With HSE06, we obtain for the Se-C pair (Se<sub>S</sub>–C<sub>S</sub>) in 2H-MoS<sub>2</sub> (remark: C_S–Se_S(-2) has its parts in two layers) a net magnetic moment of the defect with charge -2 of 0 μB.